At the DFT-r2SCAN level, TiNF (P4/nmm) shows a cell volume (6 atoms) of 70.08 Å³ and a volume per atom of 11.68 Å³.

At the MACE-MPA-0 (machine-learned potential) level, ordered ZnVSe1.5S1.5 (Pm, #6) shows a unit cell volume of 208.8 Å³, a number of atoms in the cell of 10 and a volume per atom of 20.88 Å³.

At the PET-OMat-S (machine-learned potential) level, Sn5Se2Te3 (Immm, #71) shows a volume of the conventional unit cell of 615.9 Å³ and a number of formula units Z of 2.

According to r2SCAN+rVV10, In2SiSe4 (I222, #23) has a cell volume V of 404.0 Å³, a number of formula units Z of 2 and a volume per atom of 28.86 Å³.

According to DFT-r2SCAN, Zn2GeS4 (I-42m, #121) has a unit-cell volume (Z = 2) of 297.2 Å³.

According to DFT-PBEsol, antifluorite Li2Te (Fm-3m) has a volume of the conventional unit cell of 267.9 Å³ and a number of formula units Z of 4.

At the DFT-r2SCAN level, In3Ga2PSb4 (Imm2) shows a unit cell volume (20 atoms) of 612.3 Å³ and a volume per atom of 30.62 Å³.

At the DFT-r2SCAN level, Hf6N2Po (P2_12_12, #18) shows a unit cell volume of 691.2 Å³ and a number of atoms in the cell of 36.

According to DFT-PBEsol, Ni4AgCo3 (P4/mmm, #123) has a volume of the conventional unit cell (8 atoms) of 89.54 Å³.

At the DFT-r2SCAN level, Pb2SrTe2Se (Immm, #71) shows a unit cell volume of 407.4 Å³ and a number of atoms in the cell of 12.

At the PET-MAD-S 1.6+D3(BJ) (machine-learned potential) level, Al2NP (P3m1) shows a unit cell volume of 117.8 Å³ and a number of formula units Z of 2.

According to MACE-MPA-0 (machine-learned potential), ordered Ge0.125Si0.875 (R3, #146) has a unit cell volume (hexagonal axes, 24 atoms) of 449.9 Å³.

According to vdW-DF3-opt2, NiHg (Pm-3m, #221) has a volume of the unit cell of 29.95 Å³ and a number of atoms in the cell of 2.

At the revPBE level, Co2ZrSi6 (P-3m1) shows a conventional cell volume (Z = 1) of 133.9 Å³.

At the DFT-r2SCAN level, IrAgS2 (P-3m1, #164) shows a volume of the unit cell (4 atoms) of 70.12 Å³ and a volume per atom of 17.53 Å³.

According to r2SCAN+rVV10, Pt2Mg5Sr (Immm, #71) has a cell volume of 357.8 Å³ and a number of atoms in the cell of 16.

According to DFT-r2SCAN, MgMoO4 (Cmcm) has a unit cell volume (Z = 4) of 313.9 Å³.

According to SevenNet-0 (machine-learned potential), CuTmGe (P6_3mc, #186) has a conventional cell volume of 109.9 Å³, a number of formula units Z of 2 and a volume per atom of 18.31 Å³.

According to DFT-PBEsol, Ta2AgNaCs4S8 (F222, #22) has a conventional cell volume of 2097 Å³ and a number of atoms in the cell of 64.

According to DFT (LDA), GaInP6O18 (P1, #1) has a volume of the conventional unit cell of 316.6 Å³ and a number of formula units Z of 1.

According to SOGGA, InZnLu2 (P4/mmm, #123) has a volume of the unit cell (Z = 1) of 87.48 Å³.

According to DFT-PBE, rock-salt TaC (Fm-3m) has a unit-cell volume (Z = 4) of 89.89 Å³.

According to OFR2, Au2Sn (Fm-3m) has a volume of the unit cell (Z = 4) of 261.2 Å³.

At the PET-OMat-S (machine-learned potential) level, TiCrC2 (P4/mmm) shows a cell volume V of 37.55 Å³, a number of formula units Z of 1 and a volume per atom of 9.387 Å³.